Computed values

Ge2ON2 (100) [Cmc21] with a ThO2 (110) [Fm-3m] overlayer, coincidence cell 2 by r2SCAN+rVV10 => W_sep 0.819 J/m², shortest interatomic distance across the interface 2.35 angstrom, interfacial dipole -2.87 eV
YPO4 (110) [I41/amd] with an YCu5 (0001) [P6/mmm] overlayer by r2SCAN+rVV10 (remark: this method failed a lab check: work of separation) => W_sep 1.22 J/m²
CaO2 (001) [I4/mmm] with a Ca4Sb2O (001) [I4/mmm] overlayer by r2SCAN+rVV10 => W_sep 2.72 J/m², shortest interatomic distance across the interface 2.21 angstrom, interfacial dipole -0.0264 eV
Ga(010) on VN(110) (rock salt structure) by r2SCAN+rVV10 => W_sep 2.25 J/m², adhesion work (no more than twice the surface energy of the metal) 2.25 J/m², interlayer distance at the interface 1.82 angstrom
Pm-3m KMgF3(110) on R-3c LaAlO3(10-14), fit 2 by r2SCAN+rVV10 => W_sep 2.56 J/m², shortest interatomic distance across the interface 1.91 angstrom, interfacial dipole 0.0196 eV
Sc2Se3 (001) [Fddd] with a BaTiO3 (010) [Amm2] overlayer by r2SCAN+rVV10 => W_sep 1.36 J/m², shortest interatomic distance across the interface 1.91 angstrom, interfacial dipole -0.44 eV
Ta2O5 (110) [C2/c] with a NbP (103) [I41md] overlayer by r2SCAN+rVV10 (remark: this method failed a lab check: work of separation) => W_sep 0.98 J/m²
Fm-3m TiN(100) on Fm-3m K2O(111) by r2SCAN+rVV10 (remark: this method failed a lab check: work of separation) => W_sep 0.324 J/m²
Ag (111) [Fm-3m] with a CoSi2 (111) [Fm-3m] overlayer by r2SCAN+rVV10 => W_sep 2.31 J/m², shortest interatomic distance across the interface 2.45 angstrom, Φ(film) − Φ(substrate) 0.67 eV
ZnS (110) [F-43m] with a RuO2 (100) [P42/mnm] overlayer by r2SCAN+rVV10 (remark: this method failed a lab check: work of separation) => W_sep 0.621 J/m²
YMg (100) [Pm-3m] with a Pd (100) [Fm-3m] overlayer by r2SCAN+rVV10 => W_sep 4.54 J/m², shortest interatomic distance across the interface 2.74 angstrom, Φ(film) − Φ(substrate) 2.20 eV
Lu2Ti2O7 (100) [Fd-3m] with a PdGa (100) [P213] overlayer by r2SCAN+rVV10 (remark: this method failed a lab check: work of separation) => W_sep 0.88 J/m²